Cu3Pt [Pm-3m]
functional: PET-OMAD-S (machine-learned potential)
lowest optical phonon at the zone centre (negative if imaginary): 134.4 cm⁻¹
mean linear thermal expansion coefficient at 300 K: 13.70 10⁻⁶/K
mean Grüneisen parameter at 300 K: 2.373
heat capacity at constant pressure at 300 K: 97.64 J/(mol K)
entropy at 298.15 K: 139.68 J/(mol K)

ordered AlP<sub>0.4</sub>As<sub>0.6</sub> [I-4m2]
functional: r²SCAN
lowest optical phonon at the zone centre (negative if imaginary): 82.22 cm⁻¹
mean linear thermal expansion coefficient at 300 K: 3.537 10⁻⁶/K
mean Grüneisen parameter at 300 K: 0.537
heat capacity at constant pressure at 300 K: 42.78 J/(mol K)
entropy at 298.15 K: 49.26 J/(mol K)